{"compound": "Tl3CeBr6", "space_group": "P21/c", "method": "r²SCAN+U", "E_VBM − E_VBM(opposite spin) [eV]": 0.95, "conduction band edge splitting ΔEc between spin channels [eV]": 0.81}
{"compound": "Sr3NiInO6", "space_group": "P21/c", "method": "r²SCAN+U", "E_VBM − E_VBM(opposite spin) [eV]": 0.69, "conduction band edge splitting ΔEc between spin channels [eV]": 1.56}
{"compound": "Li4MnPtO6", "space_group": "C2", "method": "r²SCAN+U", "E_VBM − E_VBM(opposite spin) [eV]": 0.03, "conduction band edge splitting ΔEc between spin channels [eV]": 0.77}
{"compound": "Co3Se4O10Cl2", "space_group": "C2/m", "method": "r²SCAN+U", "E_VBM − E_VBM(opposite spin) [eV]": 0.09, "conduction band edge splitting ΔEc between spin channels [eV]": 0.03}
{"compound": "Rb4Pu3O10", "space_group": "P21/c", "method": "r²SCAN+U", "E_VBM − E_VBM(opposite spin) [eV]": 1.02, "conduction band edge splitting ΔEc between spin channels [eV]": 0.60}
{"compound": "BaCaVF6", "space_group": "P-31c", "method": "r²SCAN+U", "E_VBM − E_VBM(opposite spin) [eV]": 5.16, "conduction band edge splitting ΔEc between spin channels [eV]": 0.19}
{"compound": "Ra2AgBr6", "space_group": "P21/c", "method": "r²SCAN+rVV10", "E_VBM − E_VBM(opposite spin) [eV]": 0.24, "conduction band edge splitting ΔEc between spin channels [eV]": 3.69}
{"compound": "Pb2EuAl3O8", "space_group": "Pn-3m", "method": "r2SCAN", "E_VBM − E_VBM(opposite spin) [eV]": 0.30, "conduction band edge splitting ΔEc between spin channels [eV]": 2.53}
{"compound": "Rb2KMnCl6", "space_group": "P21/c", "method": "r²SCAN+U+rVV10", "E_VBM − E_VBM(opposite spin) [eV]": 0.64, "conduction band edge splitting ΔEc between spin channels [eV]": 2.75}
{"compound": "Tl2NpCl6", "space_group": "P21/c", "method": "r²SCAN+U", "E_VBM − E_VBM(opposite spin) [eV]": 0.35, "conduction band edge splitting ΔEc between spin channels [eV]": 0.62}
{"compound": "C8H24Cl2CuN4O8", "space_group": "P-1", "method": "r²SCAN+rVV10", "E_VBM − E_VBM(opposite spin) [eV]": 0.94, "conduction band edge splitting ΔEc between spin channels [eV]": 3.09}
{"compound": "Na2MoF5", "space_group": "C2/c", "method": "r²SCAN+U", "E_VBM − E_VBM(opposite spin) [eV]": 3.07, "conduction band edge splitting ΔEc between spin channels [eV]": 0.41}